crystal & symmetry & theory & result \\
\hline
Gd2Ni4Si5 & Cmcm & PBE+U & volume of the unit cell 683.3 Å³; number of formula units Z 4 \\
K2BeSnF6 & P1 & DFT-r2SCAN & unit cell volume (10 atoms) 182.3 Å³; volume per atom 18.23 Å³ \\